Calculated properties

| compound | symmetry | case | functional | remark | result |
|---|---|---|---|---|---|
| orthorhombic calcium orthostannate | Pbam, #55 | Sb at the Sn position, at the allowed chemical potentials that minimize its formation energy | r2SCAN with HSE06 band edges | - | E_f(q = +1, E_F = E_VBM) -3.42 eV; E_f(q = -1, E_F = E_VBM) 4.95 eV |
| Ca5Ge3O11 | P-1 | Ca on Ge's site, site 2i at 0.45 0.43 0.27, in the growth that favours it most | r2SCAN with HSE06 band edges | further charges may be stable | E_f(q = +3, E_F = E_VBM) 0.82 eV; E_f(q = +2, E_F = E_VBM) 1.10 eV; E_f(q = +1, E_F = E_VBM) 2.48 eV; E_f(q = 0, E_F = E_VBM) 4.01 eV; E_f(q = -1, E_F = E_VBM) 5.47 eV; E_f(q = -2, E_F = E_VBM) 8.25 eV |
| defect-spinel aluminum sulfide | - | P at the S position, Wyck. 16h, x/a = 0, y/b = 0.02, z/c = 0.41, allowed chemical potentials that minimize the defect's E_f | r2SCAN with HSE06 band edges | further charges may be stable | E_f(q = 0, E_F = E_VBM) 1.64 eV; E_f(q = -1, E_F = E_VBM) 2.32 eV |
| AgCuCdGeSe4 | I-4 | Sb on Ge's site, in the growth that favours it most | r2SCAN+rVV10 with HSE06 band edges | - | E_f(q = +1, E_F = E_VBM) 0.47 eV; E_f(q = 0, E_F = E_VBM) 1.15 eV; E_f(q = -1, E_F = E_VBM) 2.22 eV |
| monoclinic C9H5CrNO4 | P21/c, #14 | O vacancy, 4e site (0.45, 0.62, 0.05), in equilibrium with the decomposition products of the host | r2SCAN+rVV10 with HSE06 band edges | - | E_f(q = +1, E_F = E_VBM) 1.43 eV; E_f(q = 0, E_F = E_VBM) 1.66 eV; E_f(q = -1, E_F = E_VBM) 3.97 eV |
| tetragonal Pt1 Ru1 Sn2 Ta2 | I-42d, #122 | Sb at the Sn position, at the allowed chemical potentials that minimize its formation energy | r2SCAN with HSE06 band edges | further charges may be stable | E_f(q = +1, E_F = E_VBM) -0.63 eV; E_f(q = 0, E_F = E_VBM) 0.81 eV |
| hexagonal H1 La1 Po1 | P-6m2, #187 | vanadium at the La position, at the allowed chemical potentials that minimize its formation energy | r2SCAN with HSE06 band edges | - | E_f(q = +3, E_F = E_VBM) 2.42 eV; E_f(q = +2, E_F = E_VBM) 2.00 eV; E_f(q = +1, E_F = E_VBM) 1.76 eV; E_f(q = 0, E_F = E_VBM) 3.41 eV; E_f(q = -1, E_F = E_VBM) 4.70 eV; E_f(q = -2, E_F = E_VBM) 7.09 eV |
| tetragonal Bi1 O8 P2 Y1 | I-4m2, #119 | antisite Y on the Bi sublattice, at the allowed chemical potentials that minimize its formation energy | r2SCAN with HSE06 band edges | further charges may be stable; Its formation energy is below zero at every Fermi level, so either the crystal takes up this defect in bulk, or a competing phase that would limit it isn't listed | E_f(q = 0, E_F = E_VBM) -0.16 eV |